triclinic Bi2 Cl7 Tl1 (P$\bar{1}$) by HSEsol → net moment 0.00 μB/formula unit
monoclinic Cr3 Mn1 Na1 S6 (C2) by DFT (r2SCAN) → magnetic moment 14.00 μB per formula unit
MnCoNi4 (Pmmm) by DFT (r2SCAN) → magnetic moment per formula unit 8.14 μB
tetragonal Co1 Fe1 Mn1 Pd1 (P4mm) by DFT-PBEsol (remark: another spin order may be lower) → magnetic moment 6.70 μB per formula unit
cubic BaFeO$_3$ by hybrid DFT (HSE06) → net moment 4.0 μB/formula unit
3R-CuCrO$_2$ by BEEF-vdW (remark: in its own antiferromagnetic order) → total spin moment 0.00 μB/formula unit
trigonal Bi$_2$Ge$_2$Te$_5$ by rev-vdW-DF2 → total spin moment 0.00 μB per formula unit
tetragonal Au4 Cs1 In1 S4 (P$\bar{4}$2$_1$c) by r²SCAN+rVV10 → total spin moment per formula unit 0.00 μB
PbMo$_6$Se$_8$ Chevrel phase by r²SCAN+rVV10 → magnetic moment 0.00 μB per formula unit
orthorhombic S1 Zr2 (Pnnm) by DFT (r2SCAN) → total magnetization per formula unit 0.00 μ_B
trigonal Ba5 O9 Rh2 (P321) by DFT (r2SCAN) → total spin moment 2.00 μB/formula unit
hexagonal K1 P4 Pt3 (P6/mmm) by DFT (r2SCAN) → net magnetic moment 0.00 μB/formula unit
rhombohedral Mo3 Te4 (R$\bar{3}$) by r²SCAN+D4 → net magnetic moment 0.00 μB per formula unit
TiAlCo2 (P4/mmm) by DFT-PBEsol (remark: another spin order may be lower) → net magnetic moment 0.64 μB per formula unit
monoclinic Ga2 Ge1 Mg1 N4 (Pc) by DFT (r2SCAN) → total spin moment 0.00 μB/formula unit
hexagonal Mo1 Re1 Te4 (P$\bar{6}$m2) by DFT (LDA) → net magnetic moment 0.00 μB/formula unit
tetragonal O4 Tc1 V1 (I4$_1$md) by r²SCAN+U (remark: the magnetic order is undecided) → total spin moment 4.00 μB per formula unit
monoclinic F8 Mo1 Ra2 (C2/m) by r²SCAN+U → net magnetic moment 2.00 μB per formula unit
Hf4Ru5In (R-3m) by DFT (r2SCAN) → magnetic moment 0.00 μB/formula unit
orthorhombic Co1 Mn1 Pd1 V1 (Pmmm) by mBEEF (remark: doubtful; another spin order may be lower) → net magnetic moment 2.80 μB/formula unit
triclinic Ca1 Cl5 Li1 Sn1 (P1) by r²SCAN+rVV10 → net magnetic moment 0.00 μB per formula unit
monoclinic Te3 Tl2 (Cc) by DFT (r2SCAN) → magnetic moment 0.00 μB/formula unit
tetragonal Np1 Sb2 Y1 (P4/mmm) by DFT-PBEsol (remark: another spin order may be lower) → magnetic moment 3.93 μB per formula unit
monoclinic Nb1 Se4 V1 (P2/m) by vdW-DF-cx (remark: other calculations of this phase find no net moment) → net moment per formula unit 1.02 μB